Calculated properties

Formula	Space group	System	Functional	Calculated largest energy gap near the Fermi level [eV]	Calculated gap between the highest occupied and lowest unoccupied levels [eV]
InGa5N6	P3m1	-	LDA	0.815	0.815
cristobalite-like BPO₄	-	-	LAK	8.174	8.174
γ-Ge3N4	Fd-3m	neutral Ge vacancy (4-fold site), 28-atom cell	HSE06@PBE	1.426	1.171
SnSi₇Ge₈	I4̄m2	neutral Sn_Ge (next to 3 Si and 1 Sn), 32-atom supercell	r2SCAN+D3(BJ)	0.448	0.448